- ZnMg2Se2S in No. 9: r²SCAN+rVV10 net magnetic moment 0.00 μB/atom
- ordered Ga1.5Al0.5O3 in No. 193: r2SCAN net magnetic moment 0.00 μB/atom
- GdKCl4 in No. 2: r²SCAN+rVV10 net magnetic moment 0.00 μB/atom
- Mg2MnWO6 in R3: HSE06 net magnetic moment 0.00 μB/atom